Computed values

## cesium zinc tin antimonide (Cs2Zn3SnSb4) (space group P-6m2)
r2SCAN meta-GGA results
magnetic moment: 0.00 μB/atom